Computed values

According to MACE-MPA-0 (machine-learned potential), Ta4RhIn (I422, #97) has a unit cell volume of 218.6 Å³ and a number of formula units Z of 2.

According to r²SCAN, SrNiAl4Si2 (P4/mmm, #123) has a unit cell volume (8 atoms) of 141.2 Å³.